- Hf2ZnN in R-3m, -1.2% biaxial strain in the (0001) plane: PET-OMat-S (machine-learned potential) cell volume per atom 15.4 Å^3/atom